{"formula": "SrLaHfIrO6", "sg": "Pc", "xc": "r2SCAN", "unit cell volume [Å³]": 261.2, "number of atoms in the cell": 20}
{"formula": "YScS2", "sg": "P4/mmm", "xc": "PBEsol", "volume of the conventional unit cell [Å³]": 75.40, "number of formula units Z": 1}
{"formula": "Rb2PdAgF6", "sg": "I4/mmm", "xc": "r2SCAN", "unit-cell volume (20 atoms) [Å³]": 328.4}
{"formula": "Ga2AsCl", "sg": "P-6m2", "xc": "LDA", "volume of the conventional unit cell [Å³]": 219.3, "number of formula units Z": 2}
{"formula": "BaPbZr2O6", "sg": "P4/mmm", "xc": "PBEsol", "cell volume V (Z = 1) [Å³]": 144.3}
{"formula": "Ba3CaF4Cl4", "sg": "I4mm", "xc": "PET-MAD-S 1.6 (machine-learned potential)", "unit cell volume (24 atoms) [Å³]": 532.6, "volume per atom [Å³]": 22.19}
{"formula": "Hf3In5", "sg": "Pmmm", "xc": "SevenNet-l3i5 (machine-learned potential)", "unit cell volume [Å³]": 177.5, "number of formula units Z": 1}
{"formula": "SrH2", "sg": "Fm-3m", "xc": "PBE+D3(BJ)", "volume of the unit cell [Å³]": 198.4, "number of formula units Z": 4}
{"formula": "LiGaSi", "sg": "P-6m2", "xc": "r2SCAN", "unit cell volume (Z = 2) [Å³]": 96.72}
{"formula": "Zn2Si5O12", "sg": "C2", "xc": "r2SCAN+rVV10", "volume of the conventional unit cell (38 atoms) [Å³]": 511.1, "volume per atom [Å³]": 13.45}
{"formula": "Co6Ag", "sg": "P-3m1", "xc": "EAM (force field)", "volume of the conventional unit cell [Å³]": 169.3, "number of atoms in the cell": 14, "volume per atom [Å³]": 12.10}
{"formula": "SnGe", "sg": "P63mc", "xc": "MACE-MPA-0 (machine-learned potential)", "cell volume [Å³]": 114.6, "number of formula units Z": 2}
{"formula": "TaW6Mo", "sg": "R-3m", "xc": "PBEsol", "unit cell volume (hexagonal axes) [Å³]": 380.3, "number of atoms in the cell": 24, "volume per atom [Å³]": 15.85}
{"formula": "MoPt8", "sg": "I4/mmm", "xc": "MEAM (force field)", "cell volume [Å³]": 268.8, "number of formula units Z": 2}
{"formula": "BeCN2", "sg": "Cmc21", "xc": "r2SCAN", "unit cell volume [Å³]": 120.6, "number of atoms in the cell": 16, "volume per atom [Å³]": 7.540}
{"formula": "Na6HfF12", "sg": "P-1", "xc": "r2SCAN", "volume of the conventional unit cell (Z = 1) [Å³]": 263.5}